Simulation summary

[r²SCAN] GaAu3Th2 (space group Pmm2): density of states at the Fermi level = 0.58 per eV per atom
[r²SCAN] Pt4B3 (space group C2/c): density of states at the Fermi level = 0.25 per eV per atom